Computed values

* In2SnSe in I-42d: r²SCAN+rVV10 density of electronic states at εF 0.002 per eV per atom
* Rb2Zn2F7 in Cmmm: r²SCAN density of electronic states at εF 0.11 per eV per atom
* Cu2Au5Si in Cmcm: r²SCAN density of electronic states at εF 0.25 per eV per atom
* Ca3La3Sn4 in Amm2: r²SCAN density of electronic states at εF 0.38 per eV per atom
* LiTa2Ru3 in P4/mmm: r²SCAN density of electronic states at εF 0.26 per eV per atom
* La3Cu2Sn3 in Cmcm: r²SCAN density of electronic states at εF 0.48 per eV per atom
* La4Si7 in C2/m: r²SCAN density of electronic states at εF 0.46 per eV per atom
* epsilon carbide (Fe3C): r²SCAN density of electronic states at εF 0.57 per eV per atom
* Ba2Sr3Ag4 in P21/c: r²SCAN density of electronic states at εF 0.64 per eV per atom
* PrCoC2 in Cc: r²SCAN density of electronic states at εF 0.16 per eV per atom
* AgAuTeS3 in P21/m: r²SCAN density of electronic states at εF 0.012 per eV per atom
* La6SnS4 in Cmcm: r²SCAN+rVV10 density of electronic states at εF 0.63 per eV per atom
* D019 Fe3Sn: r²SCAN density of electronic states at εF 0.56 per eV per atom
* ZrTi2Ni9 in R3m: r²SCAN density of electronic states at εF 0.29 per eV per atom
* Ca4Al2Sn5 in P2/m: r²SCAN density of electronic states at εF 0.27 per eV per atom
* Ni2RhCu in I4/mmm: r²SCAN density of electronic states at εF 0.96 per eV per atom
* MgAuIn in P-62m: r²SCAN density of electronic states at εF 0.37 per eV per atom
* LaNiPdSbAs in P4/nmm: r²SCAN density of electronic states at εF 0.39 per eV per atom
* CaRh6GeAs3 in P-6m2: r²SCAN density of electronic states at εF 0.44 per eV per atom
* La2Ni2Rh in Immm: r²SCAN density of electronic states at εF 0.85 per eV per atom
* W2MoAl in P42/mmc: r²SCAN density of electronic states at εF 0.40 per eV per atom
* Ba2CuGa4Ge3 in P-4m2: r²SCAN density of electronic states at εF 0.35 per eV per atom
* HoHg2 in P6/mmm: r²SCAN density of electronic states at εF 0.50 per eV per atom
* Mn2NiSn3 in Cmmm: r²SCAN density of electronic states at εF 0.55 per eV per atom
* Sr3Mg2Ag7 in R-3m: r²SCAN density of electronic states at εF 0.50 per eV per atom
* TaRhIrPd in Pmmm: r²SCAN density of electronic states at εF 0.75 per eV per atom
* Sc4RhIr2 in R-3m: r²SCAN density of electronic states at εF 0.58 per eV per atom
* Ti3Sb in Pm-3n: r²SCAN density of electronic states at εF 0.64 per eV per atom
* TaNbC2 in R3m: r²SCAN density of electronic states at εF 0.065 per eV per atom
* Ti6RhIr in Cmmm: r²SCAN density of electronic states at εF 0.57 per eV per atom
* VRu2Ir in P1: r²SCAN density of electronic states at εF 0.66 per eV per atom
* WNiPt2 in Pmmm: r²SCAN density of electronic states at εF 0.69 per eV per atom